Simulation summary

When InCu5 [No. 6] is calculated with GGA-PBEsol, the unit-cell volume is 77.38 Å³ and the number of atoms in the cell is 6.

When WC-type niobium nitride is calculated with r²SCAN, the unit-cell volume (2 atoms) is 21.72 Å³ and the volume per atom is 10.86 Å³.

We ran MACE-MPA-0 (machine-learned potential) on Ba4MgCuGe4O14 [No. 81] and found that its unit-cell volume (Z = 1) is 406.7 Å³.

When Zr3TeSe2 [No. 155] is calculated with r2SCAN+rVV10, the unit-cell volume (hexagonal axes, 18 atoms) is 384.2 Å³.